1. Sc3CuZnCd2Si2 (space group Amm2): WC (remark: doubtful: it includes the strain energy of another functional's geometry) enthalpy of mixing ΔH<sub>mix</sub> from the P-62m end members Sc<sub>3</sub>CuZn<sub>3</sub>Si<sub>2</sub> and Sc<sub>3</sub>CuCd<sub>3</sub>Si<sub>2</sub> 3.542 meV/atom